DFT results

Task: estimate the DFT (PBEsol) result for Mo3FeAl2C2 in No. 8.
Answer: volume of the conventional unit cell (Z = 2) 198.4 Å³ and volume per atom 12.40 Å³

Q: What does r2SCAN meta-GGA give for Cu2RuWO6 in No. 13?
A: The volume of the conventional unit cell (20 atoms) is 263.6 Å³.

Task: estimate the DFT (PBEsol) result for InGaS2Se in Cm.
Answer: volume of the conventional unit cell 242.9 Å³ and number of formula units Z 2

Task: estimate the r²SCAN+rVV10 result for Cs2Pb2BrCl5 in Amm2.
Answer: volume of the conventional unit cell 711.6 Å³ and number of formula units Z 2

Q: What does DFT (PBEsol) give for Ti3N2 in No. 71?
A: The volume of the conventional unit cell (10 atoms) is 111.2 Å³.

Task: estimate the r²SCAN+rVV10 result for B4O5S in No. 5.
Answer: volume of the conventional unit cell (Z = 2) 237.6 Å³ and volume per atom 11.88 Å³

Q: What does r2SCAN meta-GGA give for Nb3Ag2 in No. 69?
A: The volume of the conventional unit cell is 353.8 Å³ and the number of atoms in the cell is 20.

Task: estimate the r²SCAN+rVV10 result for Ag8Se in Cmmm.
Answer: volume of the conventional unit cell (18 atoms) 329.8 Å³

Task: estimate the SevenNet-0 (machine-learned potential) result for YLuO3 in No. 140.
Answer: volume of the conventional unit cell (Z = 4) 278.0 Å³

Q: What does r2SCAN meta-GGA give for Ti2IrRh in No. 225?
A: The volume of the conventional unit cell (Z = 4) is 237.3 Å³.

Q: What does DFT (PBE) give for Fe in No. 139?
A: The volume of the conventional unit cell (2 atoms) is 21.64 Å³.

Q: What does r²SCAN+rVV10 give for Rh3Ni2CuAl6 in C2/m?
A: The volume of the conventional unit cell (24 atoms) is 304.7 Å³.